AlAuSc₄C₂ [P-6m2] by r²SCAN -> DOS(EF) (with SOC) 0.40 per eV per atom
Pd₆NiSb [C2/m] by r²SCAN -> DOS(EF) (with SOC) 0.43 per eV per atom
Hf₂AsSe₂ [R-3m] by r2SCAN+rVV10 -> DOS(EF) (with SOC) 0.28 per eV per atom
SnGa₂Nb₅ [Fmmm] by r²SCAN -> DOS(EF) (with SOC) 0.66 per eV per atom
W3MnB4 [Pmm2] by r²SCAN -> DOS(EF) (with SOC) 0.31 per eV per atom, cohesive energy including spin-orbit coupling 6.74 eV/atom
Sn₆Au₄K [Fddd] by r²SCAN -> DOS(EF) (with SOC) 0.29 per eV per atom
ZnCu₃Ir [P2₁/m] by r²SCAN -> DOS(EF) (with SOC) 0.43 per eV per atom, cohesive energy including spin-orbit coupling 3.90 eV/atom
PtNbSi [Pnma] by r²SCAN -> DOS(EF) (with SOC) 0.49 per eV per atom, cohesive energy including spin-orbit coupling 6.24 eV/atom